{"formula": "Mn2PtO6 (110) surface", "sg": "P4_2/mnm", "xc": "r²SCAN", "surface energy γ [J/m^2]": 1.32}
{"formula": "PrNpO2I2", "sg": "P4mm", "xc": "r2SCAN+rVV10", "electron effective mass in the ab plane [m_e]": 8.0, "electron effective mass along c [m_e]": 22}
{"formula": "YbMnSb2", "sg": "P4/nmm", "xc": "r²SCAN", "C11 [GPa]": 99.6, "C12 [GPa]": 35.8, "C13 [GPa]": 22.6, "C33 [GPa]": 64.6, "C44 [GPa]": 31.5, "C66 [GPa]": 44.9}
{"formula": "brownmillerite Ca2MnGaO5", "sg": "Ima2", "xc": "r2SCAN+U", "C44 [GPa]": 64.8, "C55 [GPa]": 64.8, "C66 [GPa]": 73.0}
{"formula": "PbCdSn2Se4", "sg": "Cmmm", "xc": "PBEsol", "cell volume per atom [Å3/atom]": 25.8}
{"formula": "W3MoSi8", "sg": "Cmmm", "case": "+2.4% biaxial strain in the (010) plane", "xc": "r²SCAN", "lattice parameter a [angstrom]": 6.581, "lattice constant b [angstrom]": 15.50, "c-axis lattice parameter [angstrom]": 3.287, "density [g/cm³]": 8.639, "average distance from each atom to its closest neighbor [angstrom]": 2.567, "minimum first-shell coordination distance d_min of Si [angstrom]": 2.547}
{"formula": "ZrTiTe4", "sg": "P-3m1", "xc": "r2SCAN+D4", "cell volume per atom [Å3/atom]": 29.4}
{"formula": "Zr3Ti2Si3", "sg": "P6_3/mcm", "xc": "r²SCAN", "minimum Ti–Ti interatomic distance [angstrom]": 2.67, "NN Zr–Si separation [angstrom]": 2.71}
{"formula": "ZrGa2-type TiAl2", "xc": "PBEsol", "DOS within ~0.4 eV of EF [states/eV per atom]": 0.482}
{"formula": "C12H17KO", "sg": "P2_1", "xc": "r2SCAN+rVV10", "calculated smallest direct gap [eV]": 3.16}
{"formula": "SnPbO2", "sg": "Pm", "case": "1 + 1 superlattice", "xc": "TASK", "me* [m_e]": 0.35}
{"formula": "LuNi2Be3", "sg": "P6/mmm", "xc": "r²SCAN", "dip position in the reflection spectrum [nm]": 440, "dip reflectivity R_dip [%]": 47}
{"formula": "AgPdPtF6", "sg": "P42nm", "xc": "r²SCAN", "magnetization [T]": 0.087}
{"formula": "BaTa2O6", "sg": "P-31m", "case": "electrons", "xc": "HSE06 with spin–orbit coupling", "remark": "The electrons are so heavy that they may hop rather than move in bands, which the calculation assumes", "Seebeck coefficient (1e+18 cm⁻³ doping, 300 K) [μV K⁻¹]": -805, "Seebeck coefficient (1e+19 cm⁻³ doping, 300 K) [μV K⁻¹]": -607, "Seebeck coefficient (1e+20 cm⁻³ doping, 300 K) [μV K⁻¹]": -410, "Seebeck coefficient (1e+21 cm⁻³ doping, 300 K) [μV K⁻¹]": -218}
{"formula": "TaCu3Po4 (211) surface", "sg": "P-43m", "xc": "r²SCAN", "surface energy γ [J/m^2]": 0.42}
{"formula": "CaAu6In5", "sg": "C2/m", "xc": "r²SCAN", "400–700 nm absorption cross section per volume of a sphere in water in the small-particle limit [μm²/μm³]": 14, "700–1350 nm absorption cross section per volume of a sphere in water in the small-particle limit [μm²/μm³]": 2.5}